Simulation summary

crystal  symmetry  system  theory  frequency below which heat is carried in 100 nm grains (50%) [cm-1]  frequency below which heat is carried in 100 nm grains (90%) [cm-1]
GaAlO$_{3}$  Pna2$_{1}$, No. 33  at 300 K  r2SCAN meta-GGA  87  300
alpha-VO(TeO$_{3}$)  -  at 300 K  r²SCAN+U  74  240
ScIn2CrO6  R3  at 600 K  r²SCAN+U  83  237
Ba3In(BO3)3  R-3  at 300 K  r2SCAN meta-GGA  48  133
Bi6WO12  R-3  at 300 K  r²SCAN+rVV10  41  231
ScWN$_{3}$  P2$_{1}$/m, No. 11  at 300 K  r2SCAN meta-GGA  101  306
Ba$_{3}$CoRu$_{2}$O$_{9}$  P$\bar{3}$m1, No. 164  at 600 K  r²SCAN+U  80  242
Gd$_{2}$CF$_{2}$  P$\bar{3}$m1, No. 164  at 600 K  r2SCAN meta-GGA  83  318
copper indium diselenide  I$\bar{4}$2m, No. 121  at 300 K  r²SCAN+rVV10  37  65
NiCo2F6  P42/mnm  at 300 K  r²SCAN+U  101  219
Sr$_{2}$TmRuO$_{6}$  P2$_{1}$/c, No. 14  at 300 K  r2SCAN meta-GGA  72  204
Na$_{4}$NpO$_{5}$  I4/m, No. 87  at 300 K  r2SCAN meta-GGA  72  437
CaMgSnO4  Imma  at 600 K  r2SCAN meta-GGA  82  263
NaInSi$_{2}$O$_{6}$ clinopyroxene  -  at 300 K  r2SCAN meta-GGA  109  412
CaGa4O7  C2/c  at 300 K  r2SCAN meta-GGA  82  222
Co3O4  Fd-3m  at 300 K  r²SCAN+U  144  320